| compound | symmetry | functional | magnetic anisotropy energy [meV per magnetic atom] |
|---|---|---|---|
| RuFeZr2 | Fm-3m | r2SCAN+SOC | -0.094 |